monoclinic Sc₂OCl₂ [C2/m]
functional: r2SCAN+rVV10
net moment μ_net of the free-standing layer: 0.00 μB per formula unit
single-layer thickness (outermost atoms, center to center): 6.02 Å
strain ε of the layer when freed from the bulk: 0.0 %
centre-to-centre layer separation in the crystal: 8.93 Å
closest interlayer contact distance: 3.63 Å

monoclinic Pu₂VCl₈ [C2/m]
functional: r2SCAN+U+rVV10
net moment μ_net of the free-standing layer: 13 μB per formula unit
single-layer thickness (outermost atoms, center to center): 4.19 Å
centre-to-centre layer separation in the crystal: 6.09 Å
closest interlayer contact distance: 3.53 Å

rhombohedral Ti₃VTe₈ [R3̄m]
functional: r2SCAN+rVV10
net moment μ_net of the free-standing layer: 1.81 μB per formula unit
single-layer thickness (outermost atoms, center to center): 3.46 Å
centre-to-centre layer separation in the crystal: 6.93 Å
closest interlayer contact distance: 4.09 Å

FeCl2 [C2/m]
functional: r2SCAN+U+rVV10
net moment μ_net of the free-standing layer: 4 μB per formula unit
single-layer thickness (outermost atoms, center to center): 2.77 Å
strain ε of the layer when freed from the bulk: 0.0 %
centre-to-centre layer separation in the crystal: 5.81 Å
closest interlayer contact distance: 3.68 Å